DFT results

## Ge2BiSbTe5 (space group Cm)
HSE results
computed smallest direct gap: 0.472 eV

## ScGaAl3As5 (space group Imm2)
B1WC results
computed smallest direct gap: 1.954 eV

## cesium nitrite (space group Cm, no. 8)
HSE results
computed smallest direct gap: 4.751 eV

## ordered AgInS1.5Te0.5 (space group C2, no. 5)
HSE results
computed smallest direct gap: 1.359 eV
hole mass (harmonic mean over directions): 0.364 m_e

## TiZr2S5Se (space group Cm, no. 8), (001)-plane biaxial strain: -1.5%
PBE0 results
computed smallest direct gap: 1.991 eV
median energy of the optical transitions: 5.130 eV

## YAl2CNO (space group R-3m, no. 166)
HISS results
computed smallest direct gap: 2.329 eV
hole mass (harmonic mean over directions): 0.442 m_e

## Mg2NH (space group R-3m, no. 166)
PBEsol+D3 results
computed smallest direct gap: 2.031 eV

## cesium uranate (space group Cmmm, no. 65)
HSE results
computed smallest direct gap: 4.026 eV

## Cs2KSnOF5 (space group I4mm, no. 107), -2.4% axial strain in the [110] direction
r²SCAN results
computed smallest direct gap: 3.667 eV

## LiNaSO4 (space group I-4, no. 82)
r²SCAN results
computed smallest direct gap: 6.339 eV

## Ag2ZrCl6 (space group R-3, no. 148), (0001)-plane biaxial strain: -1%
HSE06+D3(BJ) results
computed smallest direct gap: 4.231 eV
energy relative to the unstrained cell: 0.666 meV/atom
mean in-plane stress, positive in tension: -0.428 GPa

## Ag2ZrTeO6 (space group R3, no. 146)
LDA results
computed smallest direct gap: 0.881 eV